DFT results

monoclinic ZnAs₂ / r²SCAN+SOC (remark: The undoped crystal's own electrons and holes change the coefficient by 10 μV/K or more up to 10¹⁸ per cm³ at 600 K and up to 10¹⁹ at 900 K, and the second set's often at heavier doping and lower temperature too. Those values hang on the gap, and on giving electrons and holes the same relaxation time. r2SCAN usually makes a gap too narrow. HSE06 gives these bands a gap of 0.91 eV) / thermopower S (undoped, best-conducting direction, 300 K) 0 uV/K / thermopower S (undoped, best-conducting direction, 600 K) 11 uV/K / thermopower S (undoped, best-conducting direction, 900 K) -5 uV/K / intrinsic thermopower along the second most conductive direction at 300 K -424 uV/K / intrinsic thermopower along the second most conductive direction at 600 K -204 uV/K / intrinsic thermopower along the second most conductive direction at 900 K -114 uV/K
Ba₃AsN (space group P6₃/mmc) / r²SCAN+SOC (remark: The undoped crystal's own electrons and holes change the coefficient by 10 μV/K or more up to 10¹⁸ per cm³ at 900 K, and the second set's often at heavier doping and lower temperature too. Those values hang on the gap, and on giving electrons and holes the same relaxation time. r2SCAN usually makes a gap too narrow. HSE06 gives these bands a gap of 1.40 eV) / S (undoped, 600 K) -3 uV/K / S (undoped, 900 K) -90 uV/K
AgScCr₂O₈ (space group I-4m2) / HSE06+SOC / S (undoped, 900 K) -605 uV/K
YAuSn (space group P6₃mc) / r²SCAN+SOC (remark: The undoped crystal's own electrons and holes change the coefficient by 10 μV/K or more up to 10²⁰ per cm³ at 300 K, up to 10²⁰ at 600 K and up to 10²⁰ at 900 K, and the second set's often at heavier doping and lower temperature too. Those values, of which some even have their sign reversed, hang on the overlap, and on giving electrons and holes the same relaxation time. r2SCAN can close a real gap. HSE06 gives these bands no gap) / undoped thermopower at 300 K with ∇T along a -13 uV/K / undoped thermopower at 600 K with ∇T along a -13 uV/K / undoped thermopower at 900 K with ∇T along a -10 uV/K / Seebeck coefficient along c at zero doping and T = 300 K -39 uV/K / Seebeck coefficient along c at zero doping and T = 600 K -59 uV/K / Seebeck coefficient along c at zero doping and T = 900 K -64 uV/K
AsSeS (space group C2/m) / r²SCAN+SOC (remark: The undoped crystal's own electrons and holes change the coefficient by 10 μV/K or more up to 10¹⁹ per cm³ at 600 K and up to 10²⁰ at 900 K, and the second set's often at heavier doping and lower temperature too. Those values, of which some even have their sign reversed, hang on the gap, and on giving electrons and holes the same relaxation time. r2SCAN usually makes a gap too narrow. HSE06 gives these bands a gap of 0.69 eV) / S (undoped, 300 K) -61 uV/K / S (undoped, 600 K) -18 uV/K / S (undoped, 900 K) -26 uV/K
SnS2 (space group Fd-3m) / r²SCAN+SOC / S (undoped, 900 K) -463 uV/K
ZrTe₅ (space group Cmcm) / HSE06+SOC / S (undoped, 300 K) -96 uV/K / S (undoped, 600 K) -83 uV/K / S (undoped, 900 K) -51 uV/K
Ag₂HgGeO₄ (space group Fmm2) / r²SCAN+SOC (remark: The undoped crystal's own electrons and holes change the coefficient by 10 μV/K or more up to 10²¹ per cm³ at 300 K, up to 10²¹ at 600 K and up to 10²¹ at 900 K, and the second set's often at heavier doping and lower temperature too. Those values, of which some even have their sign reversed, hang on the overlap, and on giving electrons and holes the same relaxation time. r2SCAN can close a real gap. HSE06 gives these bands a gap of 0.81 eV) / undoped thermopower at 300 K with ∇T along a -12 uV/K / undoped thermopower at 600 K with ∇T along a -43 uV/K / undoped thermopower at 900 K with ∇T along a -61 uV/K / undoped b-axis Seebeck coefficient at 300 K -18 uV/K / undoped b-axis Seebeck coefficient at 600 K -43 uV/K / undoped b-axis Seebeck coefficient at 900 K -58 uV/K
Sn₃TeS₈ (space group R-3m) / r²SCAN+SOC (remark: The undoped crystal's own electrons and holes change the coefficient by 10 μV/K or more up to 10¹⁹ per cm³ at 600 K and up to 10¹⁹ at 900 K, and the second set's often at heavier doping and lower temperature too. Those values, of which some even have their sign reversed, hang on the gap, and on giving electrons and holes the same relaxation time. r2SCAN usually makes a gap too narrow. HSE06 gives these bands a gap of 0.96 eV) / S (undoped, 300 K) -271 uV/K / S (undoped, 600 K) -148 uV/K / S (undoped, 900 K) -112 uV/K
FePTe (space group P21/c) / r²SCAN+SOC (remark: The undoped crystal's own electrons and holes change the coefficient by 10 μV/K or more up to 10¹⁹ per cm³ at 900 K, and the second set's often at heavier doping and lower temperature too. Those values, of which some even have their sign reversed, hang on the gap, and on giving electrons and holes the same relaxation time. r2SCAN usually makes a gap too narrow) / S (undoped, 600 K) -310 uV/K / S (undoped, 900 K) -306 uV/K
InAlSb2 (space group I-42d) / HSE06+SOC / S (undoped, 600 K) -543 uV/K / S (undoped, 900 K) -355 uV/K
TaAs₂ (space group C2/m) / r²SCAN+SOC (remark: The undoped crystal's own electrons and holes change the coefficient by 10 μV/K or more up to 10²⁰ per cm³ at 300 K, up to 10²⁰ at 600 K and up to 10²¹ at 900 K, and the second set's often at heavier doping and lower temperature too. Those values, of which some even have their sign reversed, hang on the overlap, and on giving electrons and holes the same relaxation time. r2SCAN can close a real gap. HSE06 gives these bands no gap) / thermopower S at 300 K (undoped, direction of third-highest electrical conductivity) 34 uV/K / thermopower S at 600 K (undoped, direction of third-highest electrical conductivity) 25 uV/K / thermopower S at 900 K (undoped, direction of third-highest electrical conductivity) 19 uV/K
CuHg₂BS₄ (space group I-4) / HSE06+SOC / S (undoped, 900 K) -474 uV/K
Ga2GeTe (space group I-42d) / r²SCAN+SOC (remark: The undoped crystal's own electrons and holes change the coefficient by 10 μV/K or more up to 10¹⁸ per cm³ at 900 K, and the second set's often at heavier doping and lower temperature too. Those values hang on the gap, and on giving electrons and holes the same relaxation time. r2SCAN usually makes a gap too narrow. HSE06 gives these bands a gap of 1.00 eV) / undoped thermopower at 600 K with ∇T along a -403 uV/K / undoped thermopower at 900 K with ∇T along a -286 uV/K / Seebeck coefficient along c at zero doping and T = 600 K -412 uV/K / Seebeck coefficient along c at zero doping and T = 900 K -291 uV/K
LaAg₃Se₃ (space group R-3) / HSE06+SOC / undoped thermopower at 900 K with ∇T along a -614 uV/K / Seebeck coefficient along c at zero doping and T = 900 K -684 uV/K
CdAsP (space group I2₁2₁2₁) / HSE06+SOC / undoped thermopower at 600 K with ∇T along a -530 uV/K / undoped thermopower at 900 K with ∇T along a -370 uV/K / undoped b-axis Seebeck coefficient at 600 K 18 uV/K / undoped b-axis Seebeck coefficient at 900 K -79 uV/K / Seebeck coefficient along c at zero doping and T = 600 K -181 uV/K / Seebeck coefficient along c at zero doping and T = 900 K -154 uV/K
ScNbNi₂Sn₂ (space group R3m) / HSE06+SOC / undoped thermopower at 300 K with ∇T along a -169 uV/K / undoped thermopower at 600 K with ∇T along a -116 uV/K / undoped thermopower at 900 K with ∇T along a -94 uV/K / Seebeck coefficient along c at zero doping and T = 300 K -1113 uV/K / Seebeck coefficient along c at zero doping and T = 600 K -615 uV/K / Seebeck coefficient along c at zero doping and T = 900 K -425 uV/K
ScNbS₄ (space group C2/m) / r²SCAN+SOC (remark: The undoped crystal's own electrons and holes change the coefficient by 10 μV/K or more up to 10²⁰ per cm³ at 300 K, up to 10²⁰ at 600 K and up to 10²⁰ at 900 K, and the second set's often at heavier doping and lower temperature too. Those values, of which some even have their sign reversed, hang on the gap, and on giving electrons and holes the same relaxation time. r2SCAN usually makes a gap too narrow. HSE06 gives these bands a gap of 0.32 eV) / S (undoped, 300 K) -24 uV/K / S (undoped, 600 K) -23 uV/K / S (undoped, 900 K) -13 uV/K
ordered Cd₀.₈Zn₀.₂Te (space group R3m) / HSE06+SOC / undoped thermopower at 900 K with ∇T along a -468 uV/K
ordered BeGeAs₀.₅P₁.₅ (space group C2) / r²SCAN+SOC (remark: The undoped crystal's own electrons and holes change the coefficient by 10 μV/K or more up to 10¹⁸ per cm³ at 900 K, and the second set's often at heavier doping and lower temperature too. Those values hang on the gap, and on giving electrons and holes the same relaxation time. r2SCAN usually makes a gap too narrow. HSE06 gives these bands a gap of 1.44 eV) / thermopower S (undoped, best-conducting direction, 600 K) 113 uV/K / thermopower S (undoped, best-conducting direction, 900 K) 81 uV/K / intrinsic thermopower along the second most conductive direction at 600 K -16 uV/K / intrinsic thermopower along the second most conductive direction at 900 K 10 uV/K / thermopower S at 600 K (undoped, direction of third-highest electrical conductivity) 146 uV/K / thermopower S at 900 K (undoped, direction of third-highest electrical conductivity) 158 uV/K
TeSe3O (space group P1) / HSE06+SOC / S (undoped, 900 K) 344 uV/K
K₂Pb₂O₃ (space group I2₁3) / r²SCAN+SOC / S (undoped, 900 K) 173 uV/K
Ga4As3P (space group P-43m) / HSE06+SOC / S (undoped, 900 K) -469 uV/K
Ba₅Sb₂OSe (space group P4/mmm) / r²SCAN+SOC (remark: The undoped crystal's own electrons and holes change the coefficient by 10 μV/K or more up to 10¹⁸ per cm³ at 900 K, and the second set's often at heavier doping and lower temperature too. Those values hang on the gap, and on giving electrons and holes the same relaxation time. r2SCAN usually makes a gap too narrow) / S (undoped, 600 K) -23 uV/K / S (undoped, 900 K) -34 uV/K